compound; space group; case; method; longitudinal elastic modulus (AMSET input) [GPa]
scheelite-type BaWO4; -; -; strained cells' stresses (r²SCAN+U); 98
TiO2-B; -; temperature: 300, bands: hse06, carriers: holes, doping: 19; strained cells' stresses (r²SCAN); 289
In6S7; P21/m; temperature: 900, bands: hse06, carriers: holes, doping: 19; strained cells' stresses (r²SCAN); 74
ZnGaSbTe; Pmc2_1; temperature: 600, bands: hse06, carriers: electrons, doping: 19; strained cells' stresses (r²SCAN); 85
NaAlTe3; Pnma; temperature: 600, bands: hse06, carriers: electrons, doping: 19; strained cells' stresses (r²SCAN+rVV10); 40
InSb3Te6; P2_1/m; -; strained cells' stresses (r²SCAN+rVV10); 35
Ca3Hg3Sb4; I-43d; temperature: 300, bands: hse06, carriers: electrons, doping: 19; strained cells' stresses (r²SCAN); 68
BiInSnGeTe6; R3; temperature: 900, bands: hse06, carriers: electrons, doping: 19; strained cells' stresses (r²SCAN+rVV10); 43
Zn2SnO4; P4_122; temperature: 600, bands: hse06, carriers: holes, doping: 19; strained cells' stresses (r²SCAN+rVV10); 255
In4Ga4GeSiTe8; P-4; temperature: 600, bands: hse06, carriers: electrons, doping: 19; strained cells' stresses (r²SCAN+rVV10); 63
ThOTe; P4/nmm; temperature: 600, bands: hse06, carriers: holes, doping: 19; strained cells' stresses (r²SCAN+rVV10); 159